{"compound": "FeRh6Ga", "space_group": "C2/m", "method": "r2SCAN meta-GGA", "elastic constant (C44) [GPa]": 134, "elastic constant (C55) [GPa]": 97.5, "elastic constant (C66) [GPa]": 145, "elastic constant (C15) [GPa]": -26.6, "elastic constant (C25) [GPa]": -6.2, "elastic constant (C35) [GPa]": 36.9}
{"compound": "Ca4GaSb", "space_group": "P4/mmm", "method": "r2SCAN meta-GGA", "elastic constant (C11) [GPa]": 60.1, "elastic constant (C12) [GPa]": 23.7, "elastic constant (C13) [GPa]": 13.6, "elastic constant (C33) [GPa]": 70.5, "elastic constant (C44) [GPa]": 18.5, "elastic constant (C66) [GPa]": 29.3}
{"compound": "Ca3PtAl3", "space_group": "C2/m", "method": "r2SCAN meta-GGA", "elastic constant (C44) [GPa]": 35.9, "elastic constant (C55) [GPa]": 36.5, "elastic constant (C66) [GPa]": 23.4, "elastic constant (C15) [GPa]": -1.1, "elastic constant (C25) [GPa]": 8.0, "elastic constant (C35) [GPa]": -1.9}
{"compound": "Cu2HgSnTe3S", "space_group": "Cm", "method": "r2SCAN+rVV10", "elastic constant (C46) [GPa]": -0.6}
{"compound": "Ti2CoAl3", "space_group": "P63/mmc", "method": "r2SCAN meta-GGA", "elastic constant (C11) [GPa]": 263, "elastic constant (C12) [GPa]": 63.2, "elastic constant (C13) [GPa]": 73.4, "elastic constant (C33) [GPa]": 270, "elastic constant (C44) [GPa]": 103}
{"compound": "Mg2ZnS3", "space_group": "Cc", "method": "r2SCAN meta-GGA", "elastic constant (C11) [GPa]": 106, "elastic constant (C12) [GPa]": 49.3, "elastic constant (C13) [GPa]": 41.2, "elastic constant (C22) [GPa]": 106, "elastic constant (C23) [GPa]": 42.4, "elastic constant (C33) [GPa]": 113}
{"compound": "SrCaMg2In2", "space_group": "P-3m1", "method": "r2SCAN meta-GGA", "elastic constant (C11) [GPa]": 89.4, "elastic constant (C12) [GPa]": 19.2, "elastic constant (C13) [GPa]": 13.0, "elastic constant (C33) [GPa]": 47.0, "elastic constant (C44) [GPa]": 20.3, "elastic constant (C14) [GPa]": 1.0}
{"compound": "ZrRhAs", "space_group": "F-43m", "method": "r2SCAN meta-GGA", "elastic constant (C11) [GPa]": 227, "elastic constant (C12) [GPa]": 126, "elastic constant (C44) [GPa]": 74.4}
{"compound": "C2H14Mn2N2O10P2", "space_group": "P1", "method": "r2SCAN+U+rVV10", "elastic constant (C11) [GPa]": 88.1, "elastic constant (C12) [GPa]": 42.8, "elastic constant (C13) [GPa]": 41.0, "elastic constant (C22) [GPa]": 101, "elastic constant (C23) [GPa]": 42.9, "elastic constant (C33) [GPa]": 86.2}
{"compound": "Ti4Ta2Nb2W", "space_group": "P-1", "method": "r2SCAN meta-GGA", "elastic constant (C24) [GPa]": 0.9, "elastic constant (C25) [GPa]": -4.5, "elastic constant (C26) [GPa]": -0.4, "elastic constant (C34) [GPa]": 3.7, "elastic constant (C35) [GPa]": 2.2, "elastic constant (C36) [GPa]": -0.9}
{"compound": "C10H8ClCuN2S", "space_group": "P-1", "method": "r2SCAN+rVV10", "elastic constant (C45) [GPa]": 2.4, "elastic constant (C46) [GPa]": 0.4, "elastic constant (C56) [GPa]": -0.3}
{"compound": "CrV4S8", "space_group": "P63/mmc", "method": "r2SCAN meta-GGA", "elastic constant (C11) [GPa]": 169, "elastic constant (C12) [GPa]": 20.9, "elastic constant (C13) [GPa]": 24.2, "elastic constant (C33) [GPa]": 121, "elastic constant (C44) [GPa]": 55.0}
{"compound": "Y3Pt4Zn2", "space_group": "C2/m", "method": "r2SCAN meta-GGA", "elastic constant (C11) [GPa]": 122, "elastic constant (C12) [GPa]": 124, "elastic constant (C13) [GPa]": 89.9, "elastic constant (C22) [GPa]": 181, "elastic constant (C23) [GPa]": 106, "elastic constant (C33) [GPa]": 138}
{"compound": "C18H33N3O5", "space_group": "P1", "method": "r2SCAN+rVV10", "elastic constant (C45) [GPa]": 0.1, "elastic constant (C46) [GPa]": -0.4, "elastic constant (C56) [GPa]": 0.9}
{"compound": "C26H20N4O18Tb2", "space_group": "P-1", "method": "r2SCAN+rVV10", "elastic constant (C45) [GPa]": 0.4, "elastic constant (C46) [GPa]": -7.0, "elastic constant (C56) [GPa]": 0.7}
{"compound": "Cu2GeTe4", "space_group": "I-42m", "method": "r2SCAN+rVV10", "elastic constant (C11) [GPa]": 45.1, "elastic constant (C12) [GPa]": 35.3, "elastic constant (C13) [GPa]": 34.8, "elastic constant (C33) [GPa]": 51.7, "elastic constant (C44) [GPa]": 12.9, "elastic constant (C66) [GPa]": 20.1}
{"compound": "YbAuIn2", "space_group": "Cmcm", "method": "r2SCAN meta-GGA", "elastic constant (C11) [GPa]": 118, "elastic constant (C12) [GPa]": 43.8, "elastic constant (C13) [GPa]": 65.4, "elastic constant (C22) [GPa]": 127, "elastic constant (C23) [GPa]": 42.1, "elastic constant (C33) [GPa]": 94.1}
{"compound": "BaZnSnSb2", "space_group": "Cmc21", "method": "r2SCAN+rVV10", "elastic constant (C44) [GPa]": 15.9, "elastic constant (C55) [GPa]": 25.1, "elastic constant (C66) [GPa]": 39.7}
{"compound": "Ga3AlSb4", "space_group": "P-43m", "method": "r2SCAN+rVV10 and r2SCAN", "elastic constant (C11) [GPa]": 88.2, "elastic constant (C12) [GPa]": 40.5, "elastic constant (C44) [GPa]": 43.2}
{"compound": "Bi6ZnO4(AsO4)4", "space_group": "P1", "method": "r2SCAN meta-GGA", "elastic constant (C11) [GPa]": 119, "elastic constant (C12) [GPa]": 20.0, "elastic constant (C13) [GPa]": 41.6, "elastic constant (C22) [GPa]": 121, "elastic constant (C23) [GPa]": 49.6, "elastic constant (C33) [GPa]": 85.0}
{"compound": "Sr2Cu(OH)6", "space_group": "P21/c", "method": "r2SCAN meta-GGA", "elastic constant (C44) [GPa]": 45.6, "elastic constant (C55) [GPa]": 33.5, "elastic constant (C66) [GPa]": 34.2, "elastic constant (C15) [GPa]": -9.4, "elastic constant (C25) [GPa]": -5.6, "elastic constant (C35) [GPa]": -1.4}
{"compound": "BaLa2O4", "space_group": "Cmcm", "method": "r2SCAN meta-GGA", "elastic constant (C44) [GPa]": 51.0, "elastic constant (C55) [GPa]": 15.3, "elastic constant (C66) [GPa]": 31.0}
{"compound": "Y7PtS5", "space_group": "Cmcm", "method": "r2SCAN meta-GGA", "elastic constant (C44) [GPa]": 38.5, "elastic constant (C55) [GPa]": 47.9, "elastic constant (C66) [GPa]": 69.9}
{"compound": "C14H11ClF3N", "space_group": "P-1", "method": "r2SCAN+rVV10", "elastic constant (C45) [GPa]": -5.3, "elastic constant (C46) [GPa]": 5.6, "elastic constant (C56) [GPa]": -9.5}